Computed values

FeIn2O4 (space group Fd-3m) was studied in SevenNet-0 (machine-learned potential), where its cell volume (56 atoms) equals 753.3 Å³ and its volume per atom equals 13.45 Å³. Within rev-vdW-DF2, TaW (space group Pm-3m) is found to have a cell volume (2 atoms) of 33.58 Å³ and a volume per atom of 16.79 Å³. Within MACE-MPA-0 (machine-learned potential), GeO7SiY2 (space group Cm) is found to have a cell volume of 307.5 Å³, a number of formula units Z of 2 and a volume per atom of 13.98 Å³. IrAl2 (space group P4/mmm) was studied in PBEsol, where its cell volume equals 50.58 Å³ and its number of atoms in the cell equals 3. Within r2SCAN, MgP2Sn (space group P41212) is found to have a cell volume of 419.5 Å³, a number of formula units Z of 4 and a volume per atom of 26.22 Å³. Within HSEsol, FeMnNb2 (space group Fm-3m) (remark: doubtful) is found to have a cell volume of 251.2 Å³, a number of formula units Z of 4 and a volume per atom of 15.70 Å³. Within r2SCAN, Au5Ca6 (space group Immm) is found to have a cell volume (Z = 2) of 561.2 Å³. Within r2SCAN, LiNb3O3 (space group Pm-3m) is found to have a cell volume of 78.82 Å³ and a number of formula units Z of 1. Cd3HgTe4 (space group P-43m) was studied in LDA, where its cell volume equals 266.0 Å³, its number of formula units Z equals 1 and its volume per atom equals 33.25 Å³. Al3Co3Ta2 (space group C222) was studied in PET-OMat-S (machine-learned potential), where its cell volume equals 224.5 Å³ and its number of formula units Z equals 2. Fe2NaO6Sr (space group P4/mmm) was studied in r2SCAN+U, where its cell volume equals 109.1 Å³, its number of atoms in the cell equals 10 and its volume per atom equals 10.91 Å³. Mg4PbPt2SnSr2 (space group Amm2) was studied in PET-MAD-S 1.6 (machine-learned potential), where its cell volume equals 499.0 Å³ and its number of formula units Z equals 2. Within r2SCAN, Al4Fe7Ga (space group P-3m1) is found to have a cell volume (Z = 1) of 150.6 Å³. Within PBEsol, GePtRh (space group F-43m) is found to have a cell volume (Z = 4) of 188.1 Å³. Within LDA, AsCl5Mg4 (space group P-62m) is found to have a cell volume of 238.4 Å³ and a number of formula units Z of 1. Am3Fr2O6 (space group C2/m) was studied in r2SCAN, where its cell volume equals 477.0 Å³ and its number of formula units Z equals 2. cuprite (cuprous oxide) was studied in revPBE, where its cell volume (Z = 2) equals 81.36 Å³. V2O2(OH)3 (space group Cm) was studied in r2SCAN, where its cell volume equals 172.6 Å³ and its number of formula units Z equals 2. Al5As3GaSb3 (space group Pm) was studied in SevenNet-l3i5 (machine-learned potential), where its cell volume (Z = 1) equals 325.5 Å³. CdZnTe2 (space group P-4m2) was studied in PBEsol, where its cell volume (4 atoms) equals 123.9 Å³. AgCaSi3 (space group I4mm) was studied in PET-MAD-S 1.6 (machine-learned potential), where its cell volume (10 atoms) equals 187.5 Å³ and its volume per atom equals 18.75 Å³. ZrNiSi3 (space group Cmmm) was studied in r2SCAN, where its cell volume (Z = 4) equals 299.0 Å³ and its volume per atom equals 14.95 Å³. Within r2SCAN, Sr2MgCu2 (space group P4/mbm) is found to have a cell volume (Z = 2) of 269.6 Å³. Within MEAM (force field), CuPt2 (space group Cmcm) is found to have a cell volume (Z = 4) of 169.7 Å³ and a volume per atom of 14.14 Å³.